LiTl2TiCl6 in C2/m / r2SCAN+U+rVV10 / effective mass of electrons along the crystallographic b axis 2.8 m₀ / electron effective mass along a direction 2° from [100] 24 m₀ / effective mass of electrons at an angle of 2° to the normal of the ab plane 27 m₀
MgCd2Br6 in C2/m / r2SCAN+rVV10 / effective mass of electrons at an angle of 8° to the normal of the ab plane 0.31 m₀ / effective mass of electrons along the crystallographic b axis 0.32 m₀ / electron effective mass along a direction 8° from [100] 0.40 m₀
NaLiGe4O9 in Pca21 / r2SCAN / effective mass of electrons along the crystallographic c axis 0.39 m₀ / m_e* along a 0.42 m₀ / effective mass of electrons along the crystallographic b axis 0.43 m₀
Sr3Sc2TeO9 in P-3m1 / r2SCAN / m_e* in the ab plane 1.1 m₀ / effective mass of electrons along the crystallographic c axis 1.2 m₀
SrFeTeO6 in P-31c / r2SCAN+U / m_e* in the ab plane 1.4 m₀ / effective mass of electrons along the crystallographic c axis 3.7 m₀
SrYb2SbBr3 in P4/mmm / r2SCAN+rVV10 / m_e* in the ab plane 0.26 m₀ / effective mass of electrons along the crystallographic c axis 0.75 m₀
CsClO2 in Cmcm / r2SCAN / m_e* along a 0.57 m₀ / effective mass of electrons along the crystallographic b axis 1.0 m₀ / effective mass of electrons along the crystallographic c axis 1.6 m₀
C10H15N5O2 in P-1 / r2SCAN+rVV10 / electron effective mass at 10° from [101] 8.1 m₀ / electron effective mass at 23° from [10−1] 18 m₀
BaAgTaSe4 in P21/m / r2SCAN+rVV10 / effective mass of electrons at an angle of 17° to the normal of the ab plane 1.9 m₀ / effective mass of electrons along the crystallographic b axis 3.6 m₀ / electron effective mass along a direction 17° from [100] 5.4 m₀
BaSrCaWO6 in P-1 / r2SCAN / electron effective mass at 6° from [110] 0.80 m₀ / electron effective mass at 5° from [1−10] 1.1 m₀ / electron effective mass in a direction tilted 6 degrees from the c axis 1.2 m₀
Rb2PtBrCl3 in Amm2 / r2SCAN+rVV10 / effective mass of electrons along the crystallographic c axis 0.57 m₀ / effective mass of electrons along the crystallographic b axis 0.70 m₀ / m_e* along a 7.1 m₀
Sr(HF2)F in P21/c / r2SCAN / electron mass in a direction 4° away from the perpendicular to the b–c plane 0.54 m₀ / effective mass of electrons along the crystallographic b axis 0.59 m₀ / electron effective mass in a direction tilted 4 degrees from the c axis 0.60 m₀
Bi2PoO4Se in P4/mmm / r2SCAN / m_e* in the ab plane 0.17 m₀ / effective mass of electrons along the crystallographic c axis 0.74 m₀
AgAsO4 in C2/c / r2SCAN / electron effective mass at 5° from [10−1] 3.1 m₀ / effective mass of electrons along the crystallographic b axis 4.7 m₀ / electron effective mass at 2° from [101] 5.8 m₀
LiPaNS in R-3m / r2SCAN / m_e* in the ab plane 3.0 m₀ / effective mass of electrons along the crystallographic c axis 23 m₀
Pb2GdSbO6 in C2/m / r2SCAN / conduction-band effective mass along the bc-plane normal 0.26 m₀ / effective mass of electrons along the crystallographic b axis 0.43 m₀ / effective mass of electrons along the crystallographic c axis 0.69 m₀
Cs2TcI5Cl in I4mm / r2SCAN+rVV10 / m_e* in the ab plane 3.3 m₀ / effective mass of electrons along the crystallographic c axis 2.3 m₀
Ga4GeSb2Se in I-42m / r2SCAN+rVV10 / m_e* in the ab plane 0.087 m₀ / effective mass of electrons along the crystallographic c axis 0.087 m₀
C18H14O in P21 / r2SCAN+rVV10 / effective mass of electrons along the crystallographic b axis 3.0 m₀ / electron effective mass along a direction 9° from [100] 4.1 m₀ / effective mass of electrons at an angle of 9° to the normal of the ab plane 29 m₀
Cs2Pd(SO4)2 in P-1 / r2SCAN / m_e* along a 3.2 m₀
Pr2GeI2 in P-3m1 / r2SCAN+rVV10 / m_e* in the ab plane 0.21 m₀ / effective mass of electrons along the crystallographic c axis 1.2 m₀
C11H16O2 in P21 / r2SCAN+rVV10 / effective mass of electrons along the crystallographic b axis 2.5 m₀ / effective mass of electrons at an angle of 4° to the normal of the ab plane 20 m₀ / electron effective mass along a direction 4° from [100] 34 m₀
KLiZnO2 in C2/m / r2SCAN / effective mass of electrons along the crystallographic b axis 0.36 m₀ / electron effective mass in a direction tilted 15 degrees from the c axis 0.42 m₀ / electron mass in a direction 15° away from the perpendicular to the b–c plane 0.47 m₀
RuBr2Cl2 in Cmmm / r2SCAN+rVV10 / m_e* along a 1.5 m₀ / effective mass of electrons along the crystallographic c axis 2.1 m₀ / effective mass of electrons along the crystallographic b axis 4.5 m₀
C26H22Br2N2O4 in P-1 / r2SCAN+rVV10 / electron effective mass at 16° from [1−11] 1.8 m₀ / electron effective mass at 21° from [110] 8.3 m₀ / electron effective mass at 6° from [10−1] 18 m₀
Ba4TeSeS2 in P2/m / r2SCAN+rVV10 / effective mass of electrons along the crystallographic b axis 0.43 m₀ / electron mass in a direction 2° away from the perpendicular to the b–c plane 0.44 m₀ / electron effective mass in a direction tilted 2 degrees from the c axis 0.45 m₀
ZnTe in P42/mnm / r2SCAN+rVV10 / m_e* in the ab plane 0.19 m₀ / effective mass of electrons along the crystallographic c axis 0.14 m₀ [measured: ZnTe (cubic (Td), F-43m): electron mass 0.12 m_e (single crystal); ZnTe (phase not stated): electron mass 0.124 m_e (1.5 K, polaron mass)]
TaNS in R-3m / r2SCAN+rVV10 / m_e* in the ab plane 0.33 m₀
Rb6AuBr5 in C2/m / r2SCAN+rVV10 / electron effective mass at 12° from [101] 1.3 m₀ / effective mass of electrons along the crystallographic b axis 1.6 m₀ / electron effective mass at 12° from [10−1] 1.7 m₀
NaPbCuS2 in P2/c / r2SCAN / effective mass of electrons along the crystallographic b axis 0.28 m₀ / effective mass of electrons at an angle of 5° to the normal of the ab plane 0.37 m₀ / electron effective mass along a direction 5° from [100] 0.81 m₀
BaSr(CN2)Cl2 in Cm / r2SCAN / effective mass of electrons along the crystallographic b axis 0.44 m₀ / conduction-band effective mass along the [101] axis 0.52 m₀ / electron effective mass at 16° from [10−1] 0.60 m₀
Li2OsBr6 in P-31m / r2SCAN+rVV10 / m_e* in the ab plane 4.5 m₀ / effective mass of electrons along the crystallographic c axis 12 m₀